Calculated properties

* YAgS2 in C2: HSE06 volume of the conventional unit cell 178.8 Å³, number of atoms in the cell 8
* PdScSnZn in F4̄3m, #216: PET-MAD-S 1.6 (machine-learned potential) volume of the conventional unit cell (16 atoms) 282.2 Å³